DFT results

* Ir1 La5 Pb3 in #193: PBE cell volume V (Z = 2) 594.2 Å³
* Cl3 Y1 in #12: PBE+D3(BJ) unit cell volume (16 atoms) 472.4 Å³